Calculated properties

1. Au7Al3 [P63mc], In substituting for Al, 1 in 12: optPBE-vdW (remark: doubtful: it includes the strain energy of another functional's geometry) substitution energy 0.7 eV
2. tetragonal RuRhNi₂Al₄ [P4/mmm], Ag substitutional on Ru, 1/4 substitution: TM (remark: doubtful: it includes the strain energy of another functional's geometry) substitution energy 1.8 eV
3. monoclinic Y₅S₇ [C2/m], P substitutional on S (site 2 of 4), 1/21 substitution: DFT (r2SCAN) substitution energy 1.8 eV
4. hexagonal Zr₃TiWSi₃ [P6̄c2], Nb substitutional on Ti, 1/4 substitution: PET-MAD-S 1.6 (machine-learned potential) substitution energy 0.0 eV
5. tetragonal Ti₂Ge [P4/nmm], Zr substitutional on Ti (5-fold site), 1/16 substitution: DFT (r2SCAN) substitution energy -0.3 eV
6. rhombohedral Hf₂AsP [R3m], Zr substitutional on Hf (site 2 of 2), 1/26 substitution: optB86b-vdW (remark: doubtful: it includes the strain energy of another functional's geometry) substitution energy -0.3 eV
7. K2Sn2S5 [C2/c], Cl substituting for S (site 1 of 3), 1 in 20: r2SCAN+rVV10 (remark: doubtful: it includes the strain energy of another functional's geometry) substitution energy 0.1 eV
8. rhombohedral Ca₄MgIn₃ [R3̄m], Sn substitutional on In (14-fold site), 1/12 substitution: r2SCAN+D3(BJ) substitution energy -0.5 eV
9. orthorhombic Si₁₁C [Pmm2], Sn substitutional on Si (site 5 of 7), 1/44 substitution: mBEEF (remark: doubtful: it includes the strain energy of another functional's geometry) substitution energy 1.0 eV
10. hexagonal Zr₅Ge₄ [P6₃/mcm], Nb substitutional on Zr (8-fold site), 1/20 substitution: optB88-vdW (remark: doubtful: it includes the strain energy of another functional's geometry) substitution energy 0.5 eV
11. rhombohedral SrB₂S₄ [R3̄], As substitutional on S (2-fold site), 1/24 substitution: SevenNet-0 (machine-learned potential) substitution energy 1.7 eV
12. hexagonal Cu₆ZnGa [P6̄m2], Pd substitutional on Cu (site 1 of 2), 1/18 substitution: MACE-MPA-0 (machine-learned potential) substitution energy -0.6 eV
13. tetragonal InSn₂Sb₃ [I4/mmm], Te substitutional on Sb (next to 1 In and 5 Sn), 1/15 substitution: DFT (r2SCAN) substitution energy -0.6 eV
14. trigonal Ta₂WVS₈ [P3m1], P substitutional on S (site 6 of 8), 1/24 substitution: HSE06+D3(BJ) (remark: doubtful: it includes the strain energy of another functional's geometry) substitution energy 2.0 eV
15. monoclinic Mn₂Cl₂BrI [Cm], In substitutional on Mn (next to 3 Br and 3 Cl), 1/8 substitution: DFT (LDA) (remark: doubtful: it includes the strain energy of another functional's geometry) substitution energy -0.2 eV
16. triclinic Nb₂Mo₂S₅Se₃ [P1], P substitutional on Se (site 1 of 3), 1/6 substitution: HSE06+D3(BJ) (remark: doubtful: the cells may differ in a second way, such as a distortion that only some of them made, so their differences needn't come from the stated change) substitution energy 1.5 eV